Calculated properties

DFT-LDA predicts that a free-standing 2D crystal of titanium diselenide has a computed band gap of 0.00 eV.

HISS+SOC predicts that Y4Pt3Ga in Pmm2 has a computed band gap of 0.00 eV.

HLE17 predicts that CdZn2STeSe in C2, No. 5 has a computed band gap of 1.72 eV.

HSE predicts that PCl5 in C2/m has a computed band gap of 3.14 eV.

GW (G₀W₀@r2SCAN) predicts that Nd2Ta2O7Cl2 in C2/m, No. 12 (remark: 4f levels left out) has a computed band gap of 5.08 eV.

r2SCAN+rVV10 predicts that potassium chloride in Fm-3m, No. 225 has a computed band gap of 5.81 eV. As measured, KCl (Fm-3m) has a band gap of 8.5 eV (NaCl type).

HSE predicts that InSn2Sb in R3m, No. 160 has a computed band gap of 0.00 eV.

GGA-PBEsol gives a (110)-oriented slab of Zr2NbIn (thickness: approx. 12 Å) a computed band gap of 0.00 eV.